Simulation summary

According to DFT-PBEsol, RbAu3S2 [P-3m1] has a volume of the conventional unit cell of 160.9 Å³ and a number of formula units Z of 1.
At the r²SCAN+rVV10 level, CsSeS [P21/c, #14] shows a unit cell volume (Z = 4) of 411.6 Å³ and a volume per atom of 34.30 Å³.
According to DFT (r2SCAN), AlBN2 [P3m1, #156] has a unit cell volume (8 atoms) of 65.40 Å³ and a volume per atom of 8.175 Å³.
According to rev-vdW-DF2, trigonal Se [P3121] has a unit cell volume (3 atoms) of 77.08 Å³.
At the r²SCAN+rVV10 level, K2SrCd2Se4 [C2/m, #12] shows a unit-cell volume (Z = 2) of 536.0 Å³ and a volume per atom of 29.78 Å³.
At the DFT (r2SCAN) level, KLuP2S6 [P-1, #2] shows a volume of the conventional unit cell of 477.6 Å³ and a number of formula units Z of 2.
At the MACE-MPA-0 (machine-learned potential) level, Mn3Ag2Zn5 [P4/mmm] shows a unit cell volume of 146.3 Å³, a number of atoms in the cell of 10 and a volume per atom of 14.63 Å³.
According to r²SCAN+SOC, Ba2PtAu [Amm2, #38] has a conventional cell volume (8 atoms) of 251.1 Å³.
According to HSE06+D3, CaY2Se4 [R-3m, #166] has a unit-cell volume (hexagonal axes, Z = 3) of 551.9 Å³.
According to DFT (r2SCAN), MgCdS2 [P4/mmm, #123] has a unit cell volume of 76.56 Å³, a number of formula units Z of 1 and a volume per atom of 19.14 Å³.
According to PBE+U, Eu3Pd4As4 [Pmmm, #47] has a cell volume V (Z = 1) of 239.7 Å³.
According to DFT (r2SCAN), Zr5Si2C3 [R-3m, #166] has a volume of the unit cell (hexagonal axes) of 468.7 Å³ and a number of formula units Z of 3.
According to HISS, ordered In0.4Ga0.4Al0.2Sb [I-4m2, #119] has a cell volume (20 atoms) of 615.5 Å³.
According to PET-OMat-S (machine-learned potential), YIr3Si2 [P6/mmm, #191] has a conventional cell volume of 98.60 Å³, a number of formula units Z of 1 and a volume per atom of 16.43 Å³.
According to PET-OMat-S (machine-learned potential), La3Sc [P63/mmc] has a volume of the conventional unit cell (Z = 2) of 275.1 Å³.
According to DFT (r2SCAN), Mg4PtZn3 [P4/mmm, #123] has a unit cell volume (8 atoms) of 134.8 Å³.
According to DFT (r2SCAN), CaLaPdAg [Amm2, #38] has a volume of the unit cell of 208.5 Å³, a number of atoms in the cell of 8 and a volume per atom of 26.07 Å³.
At the DFT-PBEsol level, Hf3ZrNi4Ga2Bi2 [C2, #5] shows a cell volume V of 431.6 Å³ and a number of formula units Z of 2.
According to PET-OMAD-S (machine-learned potential), Ag2Ga2SSe3 [C2, #5] has a cell volume V of 373.9 Å³ and a number of formula units Z of 2.
According to PET-OMat-S (machine-learned potential), tetragonal perovskite BaTiO3 has a cell volume V of 67.65 Å³ and a number of formula units Z of 1.
At the r²SCAN+U level, Ni2In2O5 [C2/c] shows a cell volume V of 408.2 Å³ and a number of formula units Z of 4.
At the DFT (r2SCAN) level, Cs3NaHg2F9 [P-3m1, #164] shows a unit cell volume of 274.8 Å³ and a number of formula units Z of 1.
At the PET-OMat-S (machine-learned potential) level, Ir3Co5 [I-4m2, #119] shows a conventional cell volume of 194.9 Å³ and a number of formula units Z of 2.
At the rev-vdW-DF2 level, Sr2TeSeS2 [Pm, #6] shows a cell volume of 167.9 Å³ and a number of formula units Z of 1.
At the r²SCAN+U level, β-Zn2V2O7 shows a volume of the conventional unit cell of 266.0 Å³ and a number of formula units Z of 2.
At the r²SCANh level, GaAlIn2PAs3 [Pmm2] shows a unit-cell volume of 197.3 Å³ and a number of formula units Z of 1.
At the DFT (r2SCAN) level, Gd3InO6 [Cmc21] shows a unit cell volume of 576.0 Å³, a number of formula units Z of 4 and a volume per atom of 14.40 Å³.
At the rVV10 level, HfRuI6 [P-31m, #162] shows a unit cell volume of 285.9 Å³ and a number of formula units Z of 1.
According to DFT-PBE, B20 MnSi has a unit cell volume (8 atoms) of 92.21 Å³.
At the hybrid DFT (HSE06) level, Bi16Ge3Si9O47(O2) [P1] shows a unit cell volume (Z = 1) of 1147 Å³ and a volume per atom of 14.90 Å³.
At the vdW-DF2 level, KBO2 [R-3c, #167] shows a unit cell volume (hexagonal axes, 72 atoms) of 1061 Å³.
According to DFT-PBEsol, LiSbTe2 [R-3m, #166] has a cell volume (hexagonal axes) of 328.4 Å³ and a number of atoms in the cell of 12.